## SrCu6Sn2 (P4/mmm)
r2SCAN meta-GGA results
volume of the conventional unit cell: 158.1 Å³
number of formula units Z: 1
volume per atom: 17.57 Å³

## Sn2CuIrTi2 (I-42d, tetragonal)
r2SCAN meta-GGA results
volume of the conventional unit cell: 451.9 Å³
number of atoms in the cell: 24
volume per atom: 18.83 Å³